Computed values

Calculations on intermetallic Zr6RuBi2 (space group No. 189) with derived from r²SCAN and from Eliashberg theory (on PBEsol's linear response) yield a μ₀H_c(0 K) of 75 mT.